Computed values

Task: estimate the r2SCAN meta-GGA result for CaMgAg [Cmcm].
Answer: Ca 3d partial density of states at the Fermi level per eV per Ca atom 0.55 and Ag 4d partial density of states at the Fermi level per eV per Ag atom 0.024

Task: estimate the r2SCAN meta-GGA result for Mo3Al4Ge2 [C2].
Answer: shear elastic modulus 102 GPa, E 254 GPa, Poisson's ratio 0.25, volumetric mass density 6.65 g/cm3, K 168 GPa and A$_{U}$ 0.58

Task: estimate the AM05 result for WMnFeGa [#111].
Answer: ΔH$_{f}$ -0.14 eV per atom

Q: What does r2SCAN+rVV10 give for the (101) surface of Cu$_{2}$SnTe$_{3}$ [#44]?
A: The E$_{surf}$ is 0.42 J/m².